Computed values

Task: estimate the derived from G0W0 from HSE06 result for Na11BiSn4O16 (P2, monoclinic) (start: HSE06).
Answer: ΔEg (G₀W₀ − HSE06) 1.39 eV